BiGd2O2 in I4/mmm (uniaxial [001] strain of +0.5%) was studied in MACE-MPA-0 (machine-learned potential), where its E_strain equals 0.113 meV/atom and its σ (uniaxial, tension positive) equals 0.339 GPa. Within PET-OMAD-S (machine-learned potential), 21H-silicon carbide in P3m1 (biaxially strained by +3% in the (0001) plane, cell otherwise fixed) is found to have an E_strain of 31.61 meV/atom and an average in-plane normal stress (+ tensile, − compressive) of 15.31 GPa. FInMoO4 in C2/m (uniaxial [001] strain of -1.5%) was studied in r²SCAN+rVV10 (remark: doubtful: it relaxed to a cell whose proportions differ from the given one's by over 8%), where its E_strain equals 0.117 meV/atom and its σ (uniaxial, tension positive) equals -0.148 GPa. Within rigid-ion Morse (force field), MgO2Zn in P-4m2 (under biaxial strain of +1% in the (001) plane) is found to have an E_strain of 0.475 meV/atom and an average in-plane normal stress (+ tensile, − compressive) of 0.619 GPa. Al5As2P3 in R3m (biaxially strained by +2.4% in the (0001) plane, cell otherwise fixed) was studied in DFT-PBEsol, where its E_strain equals 14.32 meV/atom and its average in-plane normal stress (+ tensile, − compressive) equals 4.305 GPa. Within DFT (LDA), Al4AsP2Sb in R3m (under biaxial strain of -1.5% in the (0001) plane) is found to have an E_strain of 5.315 meV/atom and an average in-plane normal stress (+ tensile, − compressive) of -2.524 GPa. Within DFT-r2SCAN, HgS2Te3Zn4 in R3m (under biaxial strain of -0.5% in the (0001) plane) is found to have an E_strain of 0.448 meV/atom and an average in-plane normal stress (+ tensile, − compressive) of -0.512 GPa. MoN4Zr4 in I4/m (under biaxial strain of -1.5% in the (001) plane) was studied in PET-MAD-S 1.6 (machine-learned potential), where its E_strain equals 9.790 meV/atom and its average in-plane normal stress (+ tensile, − compressive) equals -8.463 GPa. Al3PAs2 in P63mc (-3% uniaxial strain along [1-100], other dimensions held) was studied in DFT-r2SCAN, where its E_strain equals 9.533 meV/atom and its σ (uniaxial, tension positive) equals -4.671 GPa. Within DFT-PBEsol, Ca8Co in Fm-3m (uniaxial strain ∥ [110]: +1.5%, transverse dimensions constant) is found to have an E_strain of 0.980 meV/atom and a σ (uniaxial, tension positive) of 0.538 GPa. Within PET-OMat-S (machine-learned potential), GaIn5P6 in P3m1 (under biaxial strain of +2% in the (0001) plane) is found to have an E_strain of 8.104 meV/atom and an average in-plane normal stress (+ tensile, − compressive) of 2.465 GPa. S4Te3Y4 in C2/m ([100]–[010] shear strain: +1.2%) was studied in DFT (LDA), where its E_strain equals 0.340 meV/atom and its τ equals 0.351 GPa. Within PET-OMat-S (machine-learned potential), C14 TaCo2 in P63/mmc (+3.6% biaxial strain in the (10-10) plane) is found to have an E_strain of 37.00 meV/atom and an average in-plane normal stress (+ tensile, − compressive) of 12.24 GPa. C3Si in Pmma (under biaxial strain of +4.5% in the (001) plane) was studied in GFN1-xTB (tight binding), where its E_strain equals 50.40 meV/atom and its average in-plane normal stress (+ tensile, − compressive) equals 20.47 GPa. CdHg3O4 in Pm (under biaxial strain of -2% in the (010) plane) was studied in DFT (LDA), where its E_strain equals 6.728 meV/atom and its average in-plane normal stress (+ tensile, − compressive) equals -3.879 GPa. Ag2BaSi2 in I4/mmm (under biaxial strain of -1% in the (110) plane) was studied in PET-OMat-S (machine-learned potential), where its E_strain equals 1.454 meV/atom and its average in-plane normal stress (+ tensile, − compressive) equals -1.088 GPa. Ca2FP in Pmmn (under biaxial strain of +2% in the (001) plane) was studied in MS1, where its E_strain equals 5.699 meV/atom and its average in-plane normal stress (+ tensile, − compressive) equals 2.119 GPa. TiSiO4 (titanium orthosilicate) in I-4 (under biaxial strain of +2% in the (001) plane) was studied in DFT-PBEsol, where its E_strain equals 4.147 meV/atom and its average in-plane normal stress (+ tensile, − compressive) equals 1.698 GPa. Within DFT-PBEsol, AlHg2LiSe4 in I-4 (under biaxial strain of +2% in the (110) plane) is found to have an E_strain of 4.881 meV/atom and an average in-plane normal stress (+ tensile, − compressive) of 1.519 GPa. Within Stillinger-Weber (force field), Hg3ZnTe4 in Pm (-2.4% uniaxial strain along [100]) is found to have an E_strain of 2.853 meV/atom and a σ (uniaxial, tension positive) of -1.146 GPa. Within PET-OMAD-S (machine-learned potential), cubic antiperovskite Ca3GeO in Pm-3m (+2% biaxial strain in the (001) plane) is found to have an E_strain of 6.838 meV/atom and an average in-plane normal stress (+ tensile, − compressive) of 2.594 GPa. HfIn2Rh4Si in P4/mmm (under biaxial strain of +2% in the (001) plane) was studied in HSEsol (remark: doubtful), where its E_strain equals 10.65 meV/atom. CsLaSn2O6 in P4/mmm (-1.5% uniaxial strain along [001], other dimensions held) was studied in DFT-r2SCAN, where its E_strain equals 3.613 meV/atom and its σ (uniaxial, tension positive) equals -5.091 GPa. MgN4NiTh2 in Pmm2 ([001]–[100] shear strain: +4.5%) was studied in HSE12s, where its E_strain equals 1.594 meV/atom and its τ equals 0.736 GPa. beta-cristobalite silica in I-42d (under biaxial strain of -2.4% in the (100) plane) was studied in DFT-PBEsol, where its E_strain equals 5.740 meV/atom and its average in-plane normal stress (+ tensile, − compressive) equals -2.309 GPa. SrAl4O7 (strontium dialuminate) in C2/c (under biaxial strain of +2% in the (001) plane) was studied in CHGNet 0.3.0+D3(BJ) (machine-learned potential), where its E_strain equals 5.279 meV/atom and its average in-plane normal stress (+ tensile, − compressive) equals 3.127 GPa. Within PET-OMat-S+D3(BJ) (machine-learned potential), GaInS3 in Cmc21 (under biaxial strain of -0.75% in the (010) plane) is found to have an E_strain of 0.986 meV/atom and an average in-plane normal stress (+ tensile, − compressive) of -0.961 GPa. Within DFT-r2SCAN, AsB4N2P in R3m (uniaxial [0001] strain of -1%) is found to have an E_strain of 1.686 meV/atom and a σ (uniaxial, tension positive) of -5.886 GPa. Within CHGNet 0.3.0+D3(BJ) (machine-learned potential), As5Ga3In5Sb3 in R3m (biaxially strained by +2.4% in the (0001) plane, cell otherwise fixed) (remark: doubtful: it relaxed to a cell whose proportions differ from the given one's by over 8%) is found to have an E_strain of 7.803 meV/atom and an average in-plane normal stress (+ tensile, − compressive) of 1.774 GPa. Within PET-OMat-S (machine-learned potential), half-Heusler TiPtGe in F-43m (-1.2% biaxial strain in the (110) plane) is found to have an E_strain of 4.313 meV/atom and an average in-plane normal stress (+ tensile, − compressive) of -3.252 GPa. Cd4Se5Zn in I-4 (under biaxial strain of -3.6% in the (001) plane) was studied in SevenNet-l3i5+D3(BJ) (machine-learned potential), where its E_strain equals 9.197 meV/atom and its average in-plane normal stress (+ tensile, − compressive) equals -1.518 GPa. Within SCAN0, Si7Sn in R3 (under biaxial strain of +3% in the (0001) plane) is found to have an E_strain of 17.89 meV/atom and an average in-plane normal stress (+ tensile, − compressive) of 4.858 GPa.